Task: estimate the r2SCAN+rVV10 result for TaClF8 in #54.
Answer: V_zz(Ta) -15.6 ×10²¹ V/m², EFG asymmetry parameter η at the Ta site 0.10, Ta quadrupolar coupling constant C_Q (absolute value) 1197 MHz, maximum tantalum nuclear quadrupole resonance (NQR) frequency 256 MHz, V_zz(Cl) -78.7 ×10²¹ V/m² and EFG asymmetry parameter η at the Cl site 0.20

Q: What does r²SCAN give for Hf2Pd9Bi in P4/mmm?
A: The V_zz(Hf) is -1.33 ×10²¹ V/m², the EFG asymmetry parameter η at the Hf site is 0.00, the Hf quadrupolar coupling constant C_Q (absolute value) is 108 MHz, the maximum hafnium nuclear quadrupole resonance (NQR) frequency is 23.2 MHz, the V_zz(Bi) is 13.7 ×10²¹ V/m² and the EFG asymmetry parameter η at the Bi site is 0.00.

Q: What does r2SCAN+rVV10 give for Ba2MgAu3Sb4 in #115?
A: The V_zz(Ba) is 3.26 ×10²¹ V/m², the EFG asymmetry parameter η at the Ba site is 0.25, the Ba quadrupolar coupling constant C_Q (absolute value) is 18.6 MHz, the maximum barium nuclear quadrupole resonance (NQR) frequency is 9.39 MHz, the V_zz(Mg) is -0.54 ×10²¹ V/m² and the EFG asymmetry parameter η at the Mg site is 0.00.

Task: estimate the r2SCAN+rVV10 result for Rb2TlAlAs2 in #72.
Answer: V_zz(Al) 0.44 ×10²¹ V/m², EFG asymmetry parameter η at the Al site 0.04, Al quadrupolar coupling constant C_Q (absolute value) 1.57 MHz, maximum aluminum nuclear quadrupole resonance (NQR) frequency 0.470 MHz, V_zz(As) 2.83 ×10²¹ V/m² and EFG asymmetry parameter η at the As site 0.94

Task: estimate the r²SCAN result for HfCo4Ni in #216.
Answer: V_zz(Hf) 0.00 ×10²¹ V/m², V_zz(Co) -4.08 ×10²¹ V/m², EFG asymmetry parameter η at the Co site 0.00, Co quadrupolar coupling constant C_Q (absolute value) 41.4 MHz, maximum cobalt nuclear quadrupole resonance (NQR) frequency 8.87 MHz and V_zz(Ni) 0.00 ×10²¹ V/m²

Task: estimate the r2SCAN+rVV10 result for BaAs in #71.
Answer: V_zz(Ba) -7.25 ×10²¹ V/m², EFG asymmetry parameter η at the Ba site 0.45, Ba quadrupolar coupling constant C_Q (absolute value) 41.4 MHz, maximum barium nuclear quadrupole resonance (NQR) frequency 21.4 MHz, V_zz(As) 28.9 ×10²¹ V/m² and EFG asymmetry parameter η at the As site 0.15

Q: What does r²SCAN give for La2Ir3ZnGe4 in P-4m2?
A: The V_zz(La) is 5.69 ×10²¹ V/m², the EFG asymmetry parameter η at the La site is 0.86, the La quadrupolar coupling constant C_Q (absolute value) is 28.3 MHz, the maximum lanthanum nuclear quadrupole resonance (NQR) frequency is 5.59 MHz, the V_zz(Zn) is 0.10 ×10²¹ V/m² and the EFG asymmetry parameter η at the Zn site is 0.00.

Task: estimate the r2SCAN+rVV10 result for tungsten oxytetrabromide (WOBr4) in #87.
Answer: V_zz(W) -49.2 ×10²¹ V/m², EFG asymmetry parameter η at the W site 0.00, V_zz(O) 0.51 ×10²¹ V/m², EFG asymmetry parameter η at the O site 0.00, O quadrupolar coupling constant C_Q (absolute value) 0.314 MHz and maximum oxygen nuclear quadrupole resonance (NQR) frequency 0.094 MHz